Calculated properties

## Lu2Sc2S3O4 (Amm2)
HSE06 results
mass per unit volume: 6.032 g/cm^3
average nearest-neighbor distance: 2.173 angstrom
lattice parameter a: 7.953 angstrom
cell parameter along the b axis: 3.593 angstrom
unit-cell parameter c: 11.56 angstrom
mean nearest-neighbour (NN) distance of lutetium for a coordination number of 4: 2.206 angstrom